First-principles data

## CoAsS4 (space group C2/m)
rVV10 results
cell volume (12 atoms): 223.7 Å³
volume per atom: 18.64 Å³

## NaLi5O6 (space group R32)
DFT-HSE06 results
conventional cell volume (hexagonal axes, Z = 3): 331.8 Å³
volume per atom: 9.217 Å³

## K2NaLiTeSe (space group I212121)
optB88-vdW results
volume of the conventional unit cell: 709.2 Å³
number of formula units Z: 4
volume per atom: 29.55 Å³

## TiAgAu (space group I4mm)
AM05 results
conventional cell volume: 98.08 Å³
number of atoms in the cell: 6
volume per atom: 16.35 Å³

## magnesium metagermanate (MgGeO3) (space group Cm)
rigid-ion Morse (force field) results
conventional cell volume: 217.5 Å³
number of atoms in the cell: 20

## C12H24CdN10O10 (space group P-1)
r²SCAN+rVV10 results
volume of the conventional unit cell (Z = 1): 498.2 Å³
volume per atom: 8.740 Å³

## Ca3BiSb (space group R-3)
DFT-r2SCAN results
conventional cell volume (hexagonal axes): 1148 Å³
number of atoms in the cell: 30
volume per atom: 38.28 Å³

## TiNb2AlC3 (space group R3m)
PET-OMat-S (machine-learned potential) results
cell volume V (hexagonal axes, Z = 3): 254.9 Å³